First-principles data

Q: What does HSE03 give for Ga3 Mn1 Ni4 (R$\bar{3}$m)?
A: The unit-cell volume (hexagonal axes, Z = 3) is 293.3 Å³.